## TaCr3Na3S8 (#12)
DFT (r2SCAN) results
net magnetic moment: 1.00 μB/formula unit

## Re3In2Se6 (#15)
DFT (r2SCAN) results
net magnetic moment: 0.00 μB/formula unit